Calculated properties

Within r2SCAN+rVV10, Al3Sc(111) in contact with orthorhombic perovskite-structured YAlO3(100) is found to have a film–substrate separation of 2.08 Å.

CuAu(101) in contact with rhombohedral trifluoride-structured AlF3(10−10) was studied in r2SCAN+rVV10, where its film–substrate separation equals 2.33 Å.

Within r2SCAN+rVV10, Mo(110) in contact with Hf-terminated orthorhombic perovskite-structured SrHfO3(101) is found to have a film–substrate separation of 1.82 Å.

Within r2SCAN+rVV10, CoAl(110) in contact with rock salt-structured NaF(001) is found to have a film–substrate separation of 2.27 Å.